- orthorhombic cesium palladium sulfide (Cs₂Pd₃S₄) [#69]: r2SCAN+rVV10 bulk modulus 30 GPa
- orthorhombic intermetallic Zr₂Ti₂Ag [#65], 1 + 1 superlattice: r2SCAN+D3(BJ) formation energy 0.02 eV/atom
- triclinic barium chromium hafnium oxide (BaCrHfO₆) [#1]: r²SCAN magnetic moment 0.00 μB/atom
- tetragonal intermetallic Hf₃Ni₄Bi₄ [#121], Bi-site N (NBi), site 4c at 0 0.5 0, in the growth that favours it most: r2SCAN with HSE06 band edges (remark: further charges may be stable) formation energy with Fermi level in mid gap 5.52 eV